Computed values

orthorhombic BiAu2Pd (Pmmn, No. 59) was studied in r2SCAN, where its width of hyperbolic range equals 0.00 eV and its mean interband ε2 from 800 to 2500 nm equals 54.

tetragonal GaPt2MgBa (I-4m2, No. 119) was studied in r2SCAN, where its width of hyperbolic range equals 0.00 eV and its mean interband ε2 from 800 to 2500 nm equals 32.

Within r2SCAN, orthorhombic Ag5Mg7Ca (Imm2, No. 44) is found to have a width of hyperbolic range of 0.00 eV and a mean interband ε2 from 800 to 2500 nm of 46.

Within r2SCAN, orthorhombic Pd3La2Ge (Fmmm, No. 69) is found to have a width of hyperbolic range of 0.00 eV and a mean interband ε2 from 800 to 2500 nm of 37.